DFT results

r²SCAN run on Nb2ZnAl3 [No. 194] finished: unit cell volume = 185.1 Å³, number of atoms in the cell = 12
GGA-PBEsol run on ThNF [No. 166] finished: unit cell volume (hexagonal axes, 18 atoms) = 276.0 Å³
rigid-ion Morse (force field) run on post-perovskite MgGeO3 [Cmcm] finished: unit cell volume = 187.9 Å³, number of atoms in the cell = 20
SevenNet-0 (machine-learned potential) run on smithsonite (ZnCO3) [R-3c] finished: cell volume V (hexagonal axes, Z = 6) = 294.1 Å³
HISS run on BaMg [No. 123] finished: unit cell volume = 85.11 Å³, number of formula units Z = 1, volume per atom = 42.55 Å³
vdW-DF-cx run on PdGeSe4 [No. 10] finished: volume of the unit cell (6 atoms) = 133.2 Å³
GGA-PBEsol run on GaScAl2N4 [No. 8] finished: volume of the conventional unit cell = 149.3 Å³, number of formula units Z = 2
r²SCAN run on CaPb2RuO6 [No. 148] finished: volume of the conventional unit cell (hexagonal axes) = 413.4 Å³, number of formula units Z = 3